Calculated properties

| Formula | Symmetry | Method | Remark | Result |
|---|---|---|---|---|
| α-tin monosulfide | Pnma | vdW-DF3-opt2 | - | total magnetic moment 0.00 μB per formula unit |
| TlCa2BiO6 | P2_1/c | r²SCAN | - | total spin moment per formula unit 0.00 μB |
| MnInAl | P4_2/mmc | HSE06 | not the ground state | total magnetic moment 3.48 μB/formula unit |
| SrIrF6 | R-3 | r²SCAN+rVV10 | the magnetic order is undecided | magnetic moment per formula unit 1.00 μB |